DFT results

V5P4Br4 (Cm) by MACE-MPA-0 (machine-learned potential) → unit-cell volume (26 atoms) 517.4 Å³, volume per atom 19.90 Å³
triclinic HfTiW₂O₈ (No. 1) by r2SCAN meta-GGA → cell volume V 126.2 Å³, number of formula units Z 1
tetragonal SrMgMn₂Ge₂ (No. 129) by r2SCAN meta-GGA → unit cell volume 262.7 Å³, number of formula units Z 2, volume per atom 21.89 Å³
tetragonal Fe₂Co₂PtNi (No. 123) by DFT (PBE) → conventional cell volume (Z = 1) 73.12 Å³
monoclinic NiSiAsP₂ (No. 8) by r2SCAN meta-GGA → volume of the unit cell (10 atoms) 163.2 Å³
β-tellurium(VI) oxide by DFT (PBEsol) → unit cell volume (hexagonal axes, Z = 6) 280.5 Å³
LuCoGa (Pnma) by r2SCAN meta-GGA → unit cell volume (Z = 4) 204.7 Å³, volume per atom 17.06 Å³
2-MnP4 (P-1) by rVV10 → conventional cell volume (Z = 2) 151.3 Å³, volume per atom 15.13 Å³
orthorhombic Y₂FeC₄ (No. 72) by DFT (PBE) → cell volume 362.9 Å³, number of atoms in the cell 28
C14 YOs₂ (No. 194) by r²SCAN0 → volume of the conventional unit cell 211.2 Å³, number of atoms in the cell 12, volume per atom 17.60 Å³
tetragonal TiTaAl₂ (No. 123) by r²SCAN+rVV10 → conventional cell volume 64.97 Å³, number of atoms in the cell 4
monoclinic CoInCrS₃ (No. 11) by r2SCAN meta-GGA → cell volume V (Z = 2) 237.4 Å³, volume per atom 19.78 Å³
tetragonal Ag₂HgGeS₄ (No. 121) by DFT-LDA → unit cell volume 348.6 Å³, number of atoms in the cell 16
monoclinic IrBi₂ (No. 14) by r2SCAN meta-GGA → unit cell volume 300.6 Å³, number of formula units Z 4
orthorhombic NbMo₂Si₆ (No. 21) by r²SCAN+rVV10 → unit cell volume 245.4 Å³, number of formula units Z 2, volume per atom 13.63 Å³
monoclinic Ag₃Cu₃Sn₂ (No. 6) by MACE-MPA-0 (machine-learned potential) → volume of the conventional unit cell 135.5 Å³, number of atoms in the cell 8
trigonal W₄CoRhAl₆ (No. 164) by DFT (PBEsol) → conventional cell volume (12 atoms) 165.9 Å³
tetragonal Sr₃Zr₂SnO₉ (No. 123) by DFT (PBEsol) → cell volume V (Z = 1) 208.5 Å³
tetragonal HfNiRh₂ (No. 123) by r2SCAN meta-GGA → unit cell volume 57.40 Å³, number of atoms in the cell 4
tetragonal FeAgGe₄ (No. 140) by DFT (PBE) → unit cell volume (Z = 4) 403.2 Å³
tetragonal LiMnVF₆ (No. 102) by r²SCAN+rVV10 → cell volume 205.0 Å³, number of atoms in the cell 18
tetragonal KSrIr₄Ge₄ (No. 123) by r2SCAN meta-GGA → unit cell volume (Z = 1) 197.9 Å³
trigonal Eu₂O₂Se (No. 164) by PET-OMat-S (machine-learned potential) → volume of the unit cell 96.49 Å³, number of formula units Z 1
monoclinic Rb₂Na₂Au₂SbP (No. 6) by PET-MAD-S 1.6+D3(BJ) (machine-learned potential) → volume of the unit cell (8 atoms) 223.9 Å³, volume per atom 27.98 Å³